Compound & Space group & Functional & Result \\
\hline
C15 LaNi2 & Fd-3m & DFT-PBEsol & unit cell volume 378.5 Å³; number of atoms in the cell 24 \\
CsNaSeCl6 & P312 & r2SCAN+rVV10 & unit-cell volume (Z = 1) 298.8 Å³ \\
BrF3 & P212121 & r2SCAN+D4 & unit cell volume (Z = 4) 269.0 Å³ \\
TaAg & P4/nmm & PET-OMAD-S (machine-learned potential) & unit cell volume (Z = 2) 68.80 Å³ \\
YLaAl2O6 & P-3m1 & MACE-MPA-0+D3(BJ) (machine-learned potential) & cell volume V (10 atoms) 126.2 Å³ \\
FeOF & P31m & r2SCAN+U & volume of the unit cell (9 atoms) 97.74 Å³; volume per atom 10.86 Å³ \\
Pb4GeS5 & I4 & DFT-PBEsol & volume of the unit cell 492.5 Å³; number of formula units Z 2; volume per atom 24.63 Å³ \\
CaLuCuS3 & Cmcm & BEEF-vdW & unit cell volume 491.9 Å³; number of formula units Z 4 \\